We ran r2SCAN+rVV10 on Sb₃AsS₆ (Cmc2₁, no. 36) and found that its mean atomic volume is 27.0 Å3/atom. We ran r2SCAN+rVV10 with HSE06 band edges on P-3m1 Nd2O2S(0001) on P63/mmc MoSe2(0001) (remark: 4f levels left out) and found that its valence-band edge of Nd₂O₂S above that of MoSe₂ is -0.554 eV and its conduction-band edge of Nd₂O₂S above that of MoSe₂ is 1.94 eV. We ran r2SCAN meta-GGA on Mg2Rh2PdZn5 (P4/mbm) and found that its interband ε_2 at 0.5 eV is 75, its interband ε_2 at 0.75 eV is 57, its interband ε_2 at 1 eV is 28, its interband ε_2 at 1.25 eV is 20, its interband ε_2 at 1.5 eV is 22 and its interband ε_2 at 2 eV is 14. We ran r2SCAN meta-GGA on TlAg₂RhF₈ (P2/m, no. 10) and found that its electron effective mass m* is 0.95 m0.